At the r2SCAN+D4 level, H2SiO (P-1) shows a magnetic moment of 0.00 μB/formula unit.
At the DFT (r2SCAN) level, intermetallic IrBi2 (P31m) shows a net magnetic moment of 0.00 μB/formula unit.